DFT-r2SCAN run on In1 Pd1 Y1 (No. 189) finished: density of states at the Fermi energy = 0.76 per eV per atom
DFT-r2SCAN run on Mn1 Rh1 Ru1 Si1 (No. 216) finished: density of states at the Fermi energy = 0.34 per eV per atom
DFT-r2SCAN run on LaAu2Zn (Pnma) finished: density of states at the Fermi energy = 0.44 per eV per atom
DFT-r2SCAN run on Au1 Ge2 La6 (No. 71) finished: density of states at the Fermi energy = 0.94 per eV per atom